Computed values

* Li2HfCl6 (space group P-31c): r2SCAN+rVV10 E_coh (SOC) 4.10 eV per atom
* CaHfCl6 (calcium hafnium chloride) (space group P-31c): r2SCAN+rVV10 E_coh (SOC) 4.44 eV per atom
* Ta2O5 (tantalum oxide) (space group C2/m): r2SCAN meta-GGA E_coh (SOC) 7.25 eV per atom; vs measured: Ta2O5 (rhombic): cohesive energy 7.1745 eV per atom (0 K)
* TiIrZnAl (space group F-43m): r2SCAN meta-GGA E_coh (SOC) 4.76 eV per atom